Calculated properties

We ran r²SCAN+U on TiNb3(PO4)6 (space group No. 1) and found that its spontaneous magnetization is 0.024 T.
When La2Ag2Au (space group Amm2) is calculated with r²SCAN, the (ρλ)_max (worst transport axis) is 17.6 ×10⁻¹⁶ Ω m².
We ran r²SCAN on a Ge substitutional on Si in SrCu3Si2 (space group No. 194) (1 out of 12) and found that its density of states N(E) averaged over approximately E_F ± 0.4 eV is 0.362 states/eV per atom.
When SrMn2P2 (space group No. 139) is calculated with r²SCAN (remark: without scattering by spins), the r2SCAN phonon thermal conductivity in the a direction at room temperature from Boltzmann transport theory is 6.52 W/(m·K), the lattice thermal conductivity along the b axis at room temperature (BTE, r2SCAN) is 6.52 W/(m·K), the lattice thermal conductivity κ_L in the c direction at room temperature from the phonon BTE with the r2SCAN functional is 2.89 W/(m·K), the average lattice thermal conductivity κ_L at room temperature without isotope scattering (Boltzmann transport equation, r2SCAN) is 5.32 W/(m·K) and the lattice thermal conductivity along the most conductive direction at room temperature (BTE, r2SCAN) is 6.52 W/(m·K).